Simulation summary

Hᵢ in Sn₂Cd₁₃Li₂Te₁₆ [P4̄2m] was studied in r2SCAN+rVV10, against HSE06's band edges, where its acceptor charge transition level referenced to the VBM equals 0.13 eV, its energy separation between the deepest defect level and the nearest band edge equals 0.13 eV and its formation energy of H_i⁺ at the VBM equals 1.23 eV.
Fᵢ in Ga₃CuAs₂Te₂ [P4̄m2] was studied in a hydrogen-like model (on r2SCAN+rVV10's band mass) (remark: a hydrogen-like estimate), where its acceptor charge transition level referenced to the VBM equals 0.04 eV and its energy separation between the deepest defect level and the nearest band edge equals 0.04 eV.